First-principles data

We ran DFT-r2SCAN on tetragonal Sr$_{4}$YMg$_{5}$ (space group P4/mmm) and found that its unit cell volume is 348.1 Å³ and its number of formula units Z is 1.
When NaGeSb (space group R3m) is calculated with DFT-PBEsol, the conventional cell volume (hexagonal axes, 9 atoms) is 247.4 Å³ and the volume per atom is 27.49 Å³.
When 2H-WSSe (space group P63mc) is calculated with optB88-vdW, the volume of the unit cell is 119.3 Å³, the number of atoms in the cell is 6 and the volume per atom is 19.88 Å³.
When orthorhombic ThAu (space group Cmcm) is calculated with SevenNet-l3i5 (machine-learned potential), the volume of the conventional unit cell (Z = 4) is 211.0 Å³.
We ran PET-OMat-S (machine-learned potential) on rhombohedral CrB$_{3}$ (space group R-3m) and found that its conventional cell volume (hexagonal axes, Z = 6) is 190.2 Å³.
When C5H5BO4 (space group P21/c) is calculated with r2SCAN+D3(BJ), the volume of the conventional unit cell (60 atoms) is 568.9 Å³ and the volume per atom is 9.482 Å³.
We ran optB88-vdW on hcp yttrium (space group P6$_{3}$/mmc) and found that its volume of the conventional unit cell (2 atoms) is 64.33 Å³ and its volume per atom is 32.17 Å³.
We ran r2SCAN+rVV10 on monoclinic La$_{3}$NSe$_{2}$ (space group C2/c) and found that its volume of the unit cell (Z = 4) is 591.8 Å³.
We ran DFT-PBEsol on Nb3Al2 (space group P4/mbm) and found that its unit-cell volume (10 atoms) is 168.0 Å³.
When Zr2Ni2Sn (space group Cmmm) is calculated with r2SCAN+SOC, the unit-cell volume (10 atoms) is 175.5 Å³.
When Sr (space group Fm-3m) is calculated with DFT-PBEsol, the volume of the unit cell (4 atoms) is 207.3 Å³ and the volume per atom is 51.83 Å³.
We ran r2SCAN+rVV10 on LuAuTe2 (space group P-421m) and found that its unit-cell volume (8 atoms) is 218.7 Å³.
We ran SevenNet-l3i5 (machine-learned potential) on monoclinic scandium aluminate (ScAlO$_{3}$) (space group C2/m) and found that its conventional cell volume is 214.0 Å³ and its number of formula units Z is 4.
When monoclinic Cu$_{8}$InGa$_{7}$O$_{16}$ (space group C2/m) is calculated with r2SCANh, the unit cell volume is 713.0 Å³ and the number of formula units Z is 2.
When monoclinic HfTi$_{3}$O$_{8}$ (space group Cm) is calculated with DFT-PBEsol, the cell volume V is 289.3 Å³, the number of formula units Z is 2 and the volume per atom is 12.05 Å³.
When monoclinic NdBrF$_{2}$ (space group P2$_{1}$/m) is calculated with r2SCAN+rVV10, the unit cell volume (8 atoms) is 148.0 Å³.
We ran r2SCAN+rVV10 on tetragonal Sc$_{2}$Ta$_{2}$W$_{3}$Re$_{2}$ (space group I4/mmm) and found that its unit cell volume is 313.7 Å³ and its number of formula units Z is 2.
When Ag2ZnSnTeS3 (space group P1) is calculated with DFT-HSE06, the unit-cell volume (8 atoms) is 202.8 Å³ and the volume per atom is 25.35 Å³.
We ran PBE+U on delafossite copper indium oxide (space group R-3m) and found that its cell volume (hexagonal axes, 12 atoms) is 174.1 Å³.
When orthorhombic Pb$_{2}$SnSSe$_{2}$ (space group Immm) is calculated with DFT-PBEsol, the conventional cell volume (12 atoms) is 322.0 Å³.
When NaMo3N4 (space group R3m) is calculated with DFT-PBEsol, the unit cell volume (hexagonal axes) is 247.0 Å³ and the number of formula units Z is 3.
We ran DFT-PBEsol on tetragonal Sr$_{2}$HgPd$_{4}$Sb$_{3}$ (space group P-4m2) and found that its unit-cell volume (10 atoms) is 226.6 Å³.
When tetragonal Li$_{3}$Zn (space group P-4m2) is calculated with DFT-r2SCAN, the conventional cell volume (Z = 3) is 203.5 Å³.
We ran r2SCAN+rVV10 on monoclinic PtIBr$_{3}$ (space group Cc) and found that its cell volume V is 594.0 Å³ and its number of atoms in the cell is 20.